DFT results

Crystal & Space group & Functional & Shear modulus [GPa] & Young's modulus [GPa] \\
\hline
tetragonal CaPbSe2 & P4/mmm, #123 & r²SCAN+rVV10 & 31.3 & 79 \\